Cs2IBr5 (P21/m)
functional: r2SCAN+rVV10
unit-cell volume: 620.8 Å³
number of formula units Z: 2

RaNiO3 (P63/mmc)
functional: r²SCAN
unit-cell volume (10 atoms): 139.9 Å³
volume per atom: 13.99 Å³

GeSb₂Se₂Te₂ (R3m)
functional: rVV10
unit-cell volume (hexagonal axes): 629.3 Å³
number of formula units Z: 3
volume per atom: 29.96 Å³

AsAu₃S₃ (R3c)
functional: DFT-LDA
unit-cell volume (hexagonal axes): 813.4 Å³
number of atoms in the cell: 42
volume per atom: 19.37 Å³

AlN₃Sc₄ (P6₃/mmc)
functional: r²SCAN
unit-cell volume (16 atoms): 220.0 Å³

thortveitite-type lutetium disilicate
functional: GGA-PBEsol
unit-cell volume (Z = 2): 275.0 Å³

BaGe2 (Cmmm)
functional: r²SCAN
unit-cell volume: 171.4 Å³
number of formula units Z: 2
volume per atom: 28.57 Å³

Ba₂LaO₆Ru (P1)
functional: r²SCAN
unit-cell volume: 317.0 Å³
number of atoms in the cell: 20

AsCd (P6₃/mmc)
functional: r²SCAN
unit-cell volume: 90.67 Å³
number of formula units Z: 2

Al₄Mo₃Rh (Cmmm)
functional: r²SCAN
unit-cell volume: 235.1 Å³
number of formula units Z: 2

TaZn₂ (Fd3̄m)
functional: WC
unit-cell volume: 343.9 Å³
number of atoms in the cell: 24
volume per atom: 14.33 Å³

AlTc₂Ti (Fm3̄m)
functional: r²SCAN
unit-cell volume (16 atoms): 229.6 Å³

hexagonal Laves phase Fe₂Nb
functional: GGA-PBE
unit-cell volume (Z = 4): 156.5 Å³

HKRb₂Te (P4/mmm)
functional: vdW-DF2
unit-cell volume: 176.6 Å³
number of formula units Z: 1

ordered Ga₀.₆Al₀.₄As (I4̄m2)
functional: PET-OMAD-S (machine-learned potential)
unit-cell volume: 456.0 Å³
number of atoms in the cell: 20

RbIn3I4 (Cmmm)
functional: r²SCAN
unit-cell volume (16 atoms): 714.7 Å³